crystal  symmetry  method  result
trigonal CsNaThF<sub>6</sub>  P-3, trigonal  DFT (r2SCAN)  electrons per atom (filled shells, F 2p) 5.6; band centre from the valence band top (filled shells, F 2p) -1.10 eV
Rb2TiPoSe2  C2/m  r²SCAN+rVV10  electrons per atom (filled shells, Se 4p) 4.8; band centre from the valence band top (filled shells, Se 4p) -2.07 eV